DFT results

Formula & Symmetry & Case & Method & Remark & Result \\
\hline
Hf2TiP2 & P4/mbm & - & r2SCAN & - & average volume of hafnium atoms by Bader partitioning 14.5 Å³; average volume of titanium atoms by Bader partitioning 12.3 Å³; average volume of phosphorus atoms by Bader partitioning 19.9 Å³ \\
SrNiRhSn2 & P4/nmm & - & r2SCAN & - & reflectance (λ = 450 nm) 47 %; reflectance (λ = 550 nm) 51 %; reflectance (λ = 633 nm) 58 %; reflectance (λ = 650 nm) 59 % \\
Si6GeC5 & P31m & - & r2SCAN & - & highest zone-center phonon frequency of the computed cell 811.8 cm^-1; formation energy referenced to the P63mc phases of SiC and SiGe 228.0 meV per atom \\
TaNb6Mo2(0 0 1) surface & C2/m & 9.2 Å thin film & PBEsol & - & surface energy 2.69 J/m2 \\
bismuth oxide fluoride & Pbcm & - & r2SCAN & - & energy offset between the first and second valence bands 0.28 eV \\
oldhamite (calcium sulphide) & - & Li_i, in the growth limit that most favours this defect & r2SCAN with HSE06 band edges & - & formation energy (EF = Eg/2) -0.21 eV \\
stack of two NbOsS4 monolayers & - & - & r2SCAN+rVV10 & - & normal interface stiffness (Knn) 74.1 GPa/nm; tangential interface stiffness (Kt) 21.2 GPa/nm; vertical separation Δz from the lower layer's top atom to the upper layer's bottom atom 2.55 angstrom \\
Ca2Rh2Ge & C2/c & - & r2SCAN & - & 400–700 nm absorption cross section per volume of a sphere in water in the small-particle limit 17 μm²/μm³; 700–1350 nm absorption cross section per volume of a sphere in water in the small-particle limit 5.6 μm²/μm³ \\
Sn2Te3 & P4/nmm & - & r2SCAN+rVV10 & - & rigidity modulus 14 GPa; elastic modulus 39 GPa \\
K2PbHgI6 & P1 & - & r2SCAN+rVV10 & - & theoretical energy band gap 1.77 eV \\
ditungsten boride & I4/mcm & - & r2SCAN & - & dNN(B–B) 2.38 angstrom; nearest-neighbour bond length d(W–B) 2.38 angstrom \\
Mg2ZrPd & F-43m & - & r2SCAN & metallic, and in good metals electrons carry most of the heat & Pugh's ductility index (B/G) 2.11; speed of longitudinal sound waves 5.19 km s⁻¹; transverse speed of sound 2.80 km s⁻¹; average sound speed v_avg 3.12 km s⁻¹; Debye temperature 351 K; κL,min 0.86 W m-1 K-1 \\
YSc2PtAu2In3 & Amm2 & - & r2SCAN & - & bulk resistivity times mean free path along the axis where the product is largest 44.7 ×10⁻¹⁶ Ω m² \\
Pt3AuIn7Sn & R3m & - & r2SCAN+rVV10 & - & ωp,mid/ωp,max (principal values) 1; total solar absorptance of a smooth, flat surface 27 %; visible light transmittance of a film 10 nm thick 38 %; plasmonic quality factor −ε1/ε2 at 633 nm 0.91; reflectance R at λ = 633 nm 64 %; difference in reflectivity between polarization directions at a wavelength of 633 nm 1 points \\
LiN3 & C2/m & (31-1) surface, ending in N over LiN, from the bulk band edges & HSE06 & - & surface ionization potential (IP) 6.63 eV \\
In2Ga3P4Sb & R3m & uniaxial [11-20] strain of -3% & r2SCAN & - & lattice constant a 4.083 angstrom; c 50.39 angstrom; volumetric mass density 4.788 g/cm^3; mean nearest-neighbour distance 2.424 angstrom; minimum distance from In to its nearest neighbors 2.508 angstrom; maximum first-shell In–neighbour separation r_max 2.560 angstrom \\
Pd2Pt6Zn & P42/mnm & - & r2SCAN & - & Pd 4d PDOS at EF (states/eV/Pd atom) 0.94; Pt 5d PDOS at EF (states/eV/Pt atom) 0.95; Zn 3d PDOS at EF (states/eV/Zn atom) 0.007 \\
Y3AlO6 & R-3 & 600 K & r2SCAN & - & percentage ratio of third-order to harmonic forces under classical thermal sampling 18; percentage contribution of four-phonon processes to the scattering of heat-carrying phonons 4; coherence contribution to lattice thermal conductivity in percent 16 \\
Y2AuO2 & I4/mmm & - & r2SCAN & metallic, and in good metals electrons carry most of the heat & κe (Wiedemann–Franz, 300 K) 35 W m-1 K-1; Pugh's ductility index (B/G) 2.58; speed of longitudinal sound waves 4.31 km s⁻¹; transverse speed of sound 2.18 km s⁻¹; average sound speed v_avg 2.44 km s⁻¹; Debye temperature 278 K; κL,min 0.71 W m-1 K-1 \\
LaGeBi(1 3 0) surface & Cmcm & - & r2SCAN+rVV10 & - & work function 3.61 eV \\
AuAgIn3Sn & Pmm2 & at 4.5 gigapascals & HSE06 & - & mean density of states in a window of roughly ±0.2 eV centred on EF 0.272 states/eV per atom \\
Zn2GeSiP4 & I-4 & v_P, in the growth limit that most favours this defect & r2SCAN with HSE06 band edges & - & E_f(q = +3, EF = E_VBM) 2.03 eV; E_f(q = +1, EF = E_VBM) 1.55 eV; E_f(q = 0, EF = E_VBM) 2.27 eV; E_f(q = -1, EF = E_VBM) 3.47 eV \\
Sc6As2P3Se & C2/m & - & r2SCAN & - & g(EF) 0.18 per eV per atom \\
VMoTe4 & Cm & - & r2SCAN+rVV10 & - & plasma frequency 2.01 eV; √⟨v_F²⟩ 3.57 ×10⁵ m/s; resistivity–mean free path product (ρλ) 45.0 ×10⁻¹⁶ Ω m²; ħω_p,min 1.22 eV; maximum Drude plasma frequency 2.92 eV; figure of merit ρλ along the optimal transport axis 21.7 ×10⁻¹⁶ Ω m² \\